{"formula": "beta-NbON", "case": "N vacancy, equilibrated with the crystal's decomposition phases", "xc": "r2SCAN with HSE06 band edges", "remark": "further charges may be stable", "formation energy E_f of the defect with charge +3 for a Fermi level at the top of the valence band [eV]": -4.29, "formation energy E_f of the defect with charge +2 for a Fermi level at the top of the valence band [eV]": -2.80, "formation energy E_f of the defect with charge +1 for a Fermi level at the top of the valence band [eV]": -1.34}